{"compound": "Ag2Hf", "space_group": "P6/mmm", "method": "r2SCAN meta-GGA", "cell volume [Å³]": 54.96, "number of formula units Z": 1, "volume per atom [Å³]": 18.32}
{"compound": "NpCuCsSe2S", "space_group": "Cmcm", "method": "r2SCAN meta-GGA", "cell volume [Å³]": 678.2, "number of atoms in the cell": 24, "volume per atom [Å³]": 28.26}
{"compound": "orthorhombic lanthanum rhodate", "method": "rVV10", "cell volume (20 atoms) [Å³]": 261.2}
{"compound": "FeCs2Se2", "space_group": "Ibam", "method": "PET-OMat-S (machine-learned potential)", "cell volume [Å³]": 734.9, "number of atoms in the cell": 20, "volume per atom [Å³]": 36.74}
{"compound": "PdNiGeSi", "space_group": "Pmm2", "method": "DFT (PBEsol)", "cell volume (Z = 1) [Å³]": 53.65}
{"compound": "Al6NP3Sb2", "space_group": "P3m1", "method": "PET-OMAD-S (machine-learned potential)", "cell volume [Å³]": 253.4, "number of atoms in the cell": 12}
{"compound": "Cr4Ca3SrO12", "space_group": "Pm", "method": "PBE+U", "cell volume (20 atoms) [Å³]": 222.4}
{"compound": "Ga2CuIn", "space_group": "P4/mmm", "method": "DFT (PBEsol)", "cell volume (Z = 1) [Å³]": 69.69}
{"compound": "TiSi3O8", "space_group": "R3m", "method": "DFT (PBEsol)", "cell volume (hexagonal axes, 36 atoms) [Å³]": 675.6}
{"compound": "ZnPb4S5", "space_group": "R-3m", "method": "r2SCAN meta-GGA", "cell volume (hexagonal axes) [Å³]": 730.3, "number of atoms in the cell": 30, "volume per atom [Å³]": 24.34}
{"compound": "V3Fe2CuO12", "space_group": "P-1", "method": "r²SCAN+U", "cell volume (Z = 2) [Å³]": 466.6}
{"compound": "SnBaTeO6", "space_group": "P-6c2", "method": "vdW-DF2", "cell volume (18 atoms) [Å³]": 307.4, "volume per atom [Å³]": 17.08}
{"compound": "olivine-type beryllium aluminate", "method": "r2SCAN meta-GGA", "cell volume [Å³]": 227.6, "number of atoms in the cell": 28}
{"compound": "K2SeI4", "space_group": "I4/mmm", "method": "DFT (PBEsol)", "cell volume [Å³]": 584.0, "number of atoms in the cell": 14}
{"compound": "NbCuCs2Se4", "space_group": "Fddd", "method": "SevenNet-l3i5+D3(BJ) (machine-learned potential)", "cell volume (Z = 8) [Å³]": 2074}
{"compound": "Li6La4Se7", "space_group": "R-3m", "method": "r²SCAN+rVV10", "cell volume (hexagonal axes, 51 atoms) [Å³]": 1161, "volume per atom [Å³]": 22.77}
{"compound": "MgAg2Al", "space_group": "Fm-3m", "method": "DFT (PBEsol)", "cell volume [Å³]": 265.0, "number of atoms in the cell": 16}
{"compound": "AlSmBaO4", "space_group": "P212121", "method": "r2SCAN meta-GGA", "cell volume [Å³]": 394.0, "number of formula units Z": 4}
{"compound": "Co3MnFeSi3", "space_group": "P-31m", "method": "DFT (PBE)", "cell volume (Z = 2) [Å³]": 188.2}
{"compound": "PbIrTe4", "space_group": "P2/m", "method": "DFT-LDA", "cell volume (Z = 1) [Å³]": 162.6}
{"compound": "Hg2Ca3As4", "space_group": "C2/m", "method": "DFT (PBEsol)", "cell volume (Z = 2) [Å³]": 415.7}
{"compound": "Zn2ZrGe2", "space_group": "Cmcm", "method": "r2SCAN meta-GGA", "cell volume [Å³]": 331.2, "number of atoms in the cell": 20}
{"compound": "NdTeCl", "space_group": "P4/nmm", "method": "DFT (PBEsol)", "cell volume (Z = 2) [Å³]": 156.4}
{"compound": "GaPdZr2", "space_group": "P4/mmm", "method": "r²SCAN+D3(BJ)", "cell volume (4 atoms) [Å³]": 72.08}
{"compound": "TiAgS2", "space_group": "R3m", "method": "revPBE", "cell volume (hexagonal axes) [Å³]": 219.7, "number of formula units Z": 3}
{"compound": "Ni2C", "space_group": "P42/mnm", "method": "DFT (PBEsol)", "cell volume (Z = 2) [Å³]": 56.17, "volume per atom [Å³]": 9.361}
{"compound": "Mg2CeSi2", "space_group": "P4/mmm", "method": "r2SCAN meta-GGA", "cell volume [Å³]": 104.7, "number of atoms in the cell": 5}
{"compound": "RuTiPb2O6", "space_group": "P4/mmm", "method": "DFT (PBE)", "cell volume [Å³]": 125.1, "number of atoms in the cell": 10}
{"compound": "Ag4SO4Te", "space_group": "P213", "method": "r2SCAN meta-GGA", "cell volume (40 atoms) [Å³]": 668.0}
{"compound": "Al3P2As", "space_group": "Cm", "method": "DFT (PBE)", "cell volume [Å³]": 522.4, "number of formula units Z": 4}
{"compound": "BeCd4SeTe4", "space_group": "I-4m2", "method": "r2SCAN meta-GGA", "cell volume [Å³]": 624.3, "number of atoms in the cell": 20, "volume per atom [Å³]": 31.22}
{"compound": "PtCaGe", "space_group": "P213", "method": "HSE06 hybrid DFT", "cell volume [Å³]": 271.5, "number of atoms in the cell": 12}